- YAlSbAsO8 in I-4m2: AM05 atomic volume 12.4 Å^3/atom
- SrAg2GaAl in Imm2: r²SCAN n(Ag 4d) per atom summed over filled states 9.8, silver 4d band centre (filled states only, Fermi level at zero) -5.18 eV, n(Ga 4s) per atom summed over filled states 1.3, gallium 4s band centre (filled states only, Fermi level at zero) -6.55 eV, n(Ga 4p) per atom summed over filled states 2.8, gallium 4p band centre (filled states only, Fermi level at zero) -2.47 eV
- RhAuZn4 in Immm: r²SCAN maximum ρλ over the transport axes 25.4 ×10⁻¹⁶ Ω m²
- Mg3ZnO4 in Pmmm, Vac_{O}, defect at 2s (0.5, 0, 0.24), synthesis conditions under which it forms most readily: r²SCAN with HSE06 band edges (remark: further charges may be stable) defect formation energy of the +2 charge state for E_F at the valence band edge -2.41 eV, defect formation energy of the +1 charge state for E_F at the valence band edge -0.06 eV, defect formation energy of the 0 charge state for E_F at the valence band edge 2.74 eV